DFT results

Task: estimate the r²SCAN+rVV10 result for Tl2PbIn2I6 (space group C2/m).
Answer: average Bader volume of Tl 33.3 Å³, average Bader volume of Pb 27.1 Å³, average Bader volume of In 32.1 Å³ and average Bader volume of I 50.8 Å³

Q: What does DFT-r2SCAN give for ScAgGa6 (space group Cmmm)?
A: The average Bader volume of Sc is 11.6 Å³, the average Bader volume of Ag is 19.6 Å³ and the average Bader volume of Ga is 18.5 Å³.

Task: estimate the DFT-r2SCAN result for SrRh6GeAs3 (space group P-6m2).
Answer: average Bader volume of Sr 15.9 Å³, average Bader volume of Rh 16.3 Å³, average Bader volume of Ge 11.7 Å³ and average Bader volume of As 16.1 Å³

Q: What does r²SCAN+U give for MgFeV(P2O7)2 (space group P1)?
A: The average Bader volume of Mg is 5.4 Å³, the average Bader volume of Fe is 7.7 Å³, the average Bader volume of V is 8.2 Å³, the average Bader volume of P is 2.8 Å³ and the average Bader volume of O is 15.9 Å³.

Task: estimate the DFT-r2SCAN result for Ca4AgZn3 (space group R-3m).
Answer: average Bader volume of Ca 15.3 Å³, average Bader volume of Ag 35.7 Å³ and average Bader volume of Zn 33.1 Å³

Task: estimate the r²SCAN+rVV10 result for La4SbAs2Se (space group P2/m).
Answer: average Bader volume of La 23.5 Å³, average Bader volume of Sb 42.2 Å³, average Bader volume of As 35.9 Å³ and average Bader volume of Se 35.5 Å³

Task: estimate the DFT-r2SCAN result for YZrFe4Si4 (space group P4/mmm).
Answer: average Bader volume of Y 14.1 Å³, average Bader volume of Zr 14.3 Å³, average Bader volume of Fe 12.8 Å³ and average Bader volume of Si 17.4 Å³

Q: What does DFT-r2SCAN give for Sc4PtCu2Zn (space group R-3m)?
A: The average Bader volume of Sc is 11.3 Å³, the average Bader volume of Pt is 29.7 Å³, the average Bader volume of Cu is 21.2 Å³ and the average Bader volume of Zn is 22.7 Å³.

Task: estimate the DFT-r2SCAN result for Ti2TaCo3 (space group P4/mmm).
Answer: average Bader volume of Ti 9.9 Å³, average Bader volume of Ta 14.9 Å³ and average Bader volume of Co 15.9 Å³

Task: estimate the DFT-r2SCAN result for Y2Mn3Si5 (space group P4/mnc).
Answer: average Bader volume of Y 14.5 Å³, average Bader volume of Mn 12.5 Å³ and average Bader volume of Si 17.8 Å³

Task: estimate the DFT-r2SCAN result for La2AuGa4Al3 (space group P-4m2).
Answer: average Bader volume of La 23.1 Å³, average Bader volume of Au 25.6 Å³, average Bader volume of Ga 23.9 Å³ and average Bader volume of Al 12.4 Å³

Task: estimate the DFT-r2SCAN result for NaPtRhO4 (space group Imma).
Answer: average Bader volume of Na 9.0 Å³, average Bader volume of Pt 13.6 Å³, average Bader volume of Rh 12.8 Å³ and average Bader volume of O 12.7 Å³

Q: What does r²SCAN+rVV10 give for Tl2BeSnTe4 (space group I-42m)?
A: The average Bader volume of Tl is 28.6 Å³, the average Bader volume of Be is 3.4 Å³, the average Bader volume of Sn is 23.5 Å³ and the average Bader volume of Te is 40.4 Å³.

Q: What does r²SCAN+rVV10 give for C14H10BrNO2 (space group Cc)?
A: The average Bader volume of C is 10.1 Å³, the average Bader volume of H is 6.0 Å³, the average Bader volume of O is 16.6 Å³, the average Bader volume of N is 13.8 Å³ and the average Bader volume of Br is 35.3 Å³.

Task: estimate the DFT-r2SCAN result for IrPdZn4 (space group C2/m).
Answer: average Bader volume of Ir 19.1 Å³, average Bader volume of Pd 17.3 Å³ and average Bader volume of Zn 11.7 Å³

Q: What does DFT-r2SCAN give for Y5Zn2Ga (space group I4/mcm)?
A: The average Bader volume of Y is 20.5 Å³, the average Bader volume of Zn is 30.8 Å³ and the average Bader volume of Ga is 41.1 Å³.

Q: What does DFT-r2SCAN give for Ca2PdCu3Ge4 (space group P-4m2)?
A: The average Bader volume of Ca is 13.7 Å³, the average Bader volume of Pd is 20.4 Å³, the average Bader volume of Cu is 15.8 Å³ and the average Bader volume of Ge is 20.3 Å³.

Q: What does DFT-r2SCAN give for Hf4Mo2C3As3 (space group C2/c)?
A: The average Bader volume of Hf is 12.1 Å³, the average Bader volume of Mo is 13.7 Å³, the average Bader volume of C is 12.8 Å³ and the average Bader volume of As is 21.3 Å³.

Task: estimate the DFT-r2SCAN result for RbPN2 (space group C2/c).
Answer: average Bader volume of Rb 27.1 Å³, average Bader volume of P 3.9 Å³ and average Bader volume of N 20.1 Å³

Q: What does DFT-r2SCAN give for Sc6Pt5 (space group Immm)?
A: The average Bader volume of Sc is 10.9 Å³ and the average Bader volume of Pt is 28.3 Å³.

Task: estimate the r²SCAN+rVV10 result for RbScGeTe3 (space group P21/m).
Answer: average Bader volume of Rb 28.9 Å³, average Bader volume of Sc 11.8 Å³, average Bader volume of Ge 21.4 Å³ and average Bader volume of Te 45.2 Å³

Q: What does DFT-r2SCAN give for Ca6Ir5Al7 (space group P63/mcm)?
A: The average Bader volume of Ca is 13.0 Å³, the average Bader volume of Ir is 35.0 Å³ and the average Bader volume of Al is 11.7 Å³.

Task: estimate the DFT-r2SCAN result for MnAgZn (space group P4/nmm).
Answer: average Bader volume of Mn 13.9 Å³, average Bader volume of Ag 17.4 Å³ and average Bader volume of Zn 14.5 Å³

Task: estimate the DFT-r2SCAN result for Pd2Au3In (space group Fddd).
Answer: average Bader volume of Pd 16.4 Å³, average Bader volume of Au 18.1 Å³ and average Bader volume of In 14.9 Å³

Q: What does DFT-r2SCAN give for CaMg2(PO4)2 (space group P-3)?
A: The average Bader volume of Ca is 12.3 Å³, the average Bader volume of Mg is 5.2 Å³, the average Bader volume of P is 2.8 Å³ and the average Bader volume of O is 17.4 Å³.

Q: What does DFT-r2SCAN give for HfMn2Al5 (space group I4/mmm)?
A: The average Bader volume of Hf is 17.0 Å³, the average Bader volume of Mn is 16.4 Å³ and the average Bader volume of Al is 14.3 Å³.

Q: What does DFT-r2SCAN give for V2CoPd6 (space group Fmmm)?
A: The average Bader volume of V is 9.8 Å³, the average Bader volume of Co is 11.4 Å³ and the average Bader volume of Pd is 16.2 Å³.

Q: What does DFT-r2SCAN give for HfNbAl2 (space group P4/mmm)?
A: The average Bader volume of Hf is 16.1 Å³, the average Bader volume of Nb is 19.9 Å³ and the average Bader volume of Al is 17.2 Å³.

Task: estimate the DFT-r2SCAN result for LaAgOTe (space group P4/nmm).
Answer: average Bader volume of Ag 20.2 Å³, average Bader volume of La 20.4 Å³, average Bader volume of O 13.8 Å³ and average Bader volume of Te 35.2 Å³

Task: estimate the r²SCAN+rVV10 result for AgGaAt4 (space group I-4).
Answer: average Bader volume of Ag 26.4 Å³, average Bader volume of Ga 17.6 Å³ and average Bader volume of At 50.8 Å³

Task: estimate the DFT-r2SCAN result for strontium tetrafluoroborate (Sr(BF4)2) (space group C2/m).
Answer: average Bader volume of Sr 16.8 Å³, average Bader volume of B 1.0 Å³ and average Bader volume of F 13.4 Å³

Q: What does DFT-r2SCAN give for Hf3Ni8Ga (space group R3m)?
A: The average Bader volume of Hf is 13.3 Å³, the average Bader volume of Ni is 12.8 Å³ and the average Bader volume of Ga is 14.6 Å³.